Simulation summary

r2SCAN+rVV10 and r2SCAN gives S3 Se2 Sr6 Te1 in C2/m, No. 12 a Fröhlich electron-phonon coupling parameter for holes of 2.18, a binding energy E_pol of a hole polaron of 66 meV, a polaronic hole mass of 1.0 m₀ and an effective longitudinal optical phonon frequency of 29 meV.
r²SCAN gives O8 Pt3 Sr2 in R-3m, No. 166 a Fröhlich electron-phonon coupling parameter for holes of 2.01, a binding energy E_pol of a hole polaron of 111 meV, a polaronic hole mass of 3.2 m₀ and an effective longitudinal optical phonon frequency of 53 meV.
r2SCAN+rVV10 and r2SCAN gives Al2Te3 (aluminium telluride) in Cc, No. 9 a Fröhlich electron-phonon coupling parameter for holes of 0.599, a binding energy E_pol of a hole polaron of 19 meV and an effective longitudinal optical phonon frequency of 31 meV.
r²SCAN predicts that ordered Hf0.75Ti0.25O2 in P-1, No. 2 has a Fröhlich electron-phonon coupling parameter for holes of 3.93, a binding energy E_pol of a hole polaron of 322 meV, a polaronic hole mass of 8.5 m₀ and an effective longitudinal optical phonon frequency of 77 meV.
r2SCAN+rVV10 and r2SCAN predicts that Ge1 Se4 Sr2 in P21, No. 4 has a Fröhlich electron-phonon coupling parameter for holes of 2.50, a binding energy E_pol of a hole polaron of 54 meV and an effective longitudinal optical phonon frequency of 20 meV.
r²SCAN predicts that GaNbO4 (gallium niobate) in Pnc2, No. 30 has a Fröhlich electron-phonon coupling parameter for holes of 3.89, a binding energy E_pol of a hole polaron of 318 meV and an effective longitudinal optical phonon frequency of 77 meV.
r2SCAN+rVV10 and r2SCAN gives Ca1 S6 Sr5 in C2/m, No. 12 a Fröhlich electron-phonon coupling parameter for holes of 2.31, a binding energy E_pol of a hole polaron of 88 meV, a polaronic hole mass of 1.5 m₀ and an effective longitudinal optical phonon frequency of 37 meV.
r²SCAN predicts that O3 Rh1 Y1 in Pnma, No. 62 has a Fröhlich electron-phonon coupling parameter for holes of 1.56, a binding energy E_pol of a hole polaron of 75 meV, a polaronic hole mass of 2.7 m₀ and an effective longitudinal optical phonon frequency of 47 meV.
r²SCAN predicts that Mg6 S5 Se1 in C2/m, No. 12 has a Fröhlich electron-phonon coupling parameter for holes of 2.47, a binding energy E_pol of a hole polaron of 122 meV and an effective longitudinal optical phonon frequency of 48 meV.
r²SCAN gives alpha-PbBiVO5 a Fröhlich electron-phonon coupling parameter for holes of 4.40, a binding energy E_pol of a hole polaron of 213 meV, a polaronic hole mass of 6.8 m₀ and an effective longitudinal optical phonon frequency of 45 meV.
r2SCAN+rVV10 and r2SCAN gives Bi1 In3 S6 in P21/m, No. 11 a Fröhlich electron-phonon coupling parameter for holes of 3.48, a binding energy E_pol of a hole polaron of 90 meV, a polaronic hole mass of 5.1 m₀ and an effective longitudinal optical phonon frequency of 25 meV.
r2SCAN+rVV10 and r2SCAN gives SrCa4Se5 in C2/m a Fröhlich electron-phonon coupling parameter for holes of 1.74, a binding energy E_pol of a hole polaron of 56 meV, a polaronic hole mass of 1.0 m₀ and an effective longitudinal optical phonon frequency of 31 meV.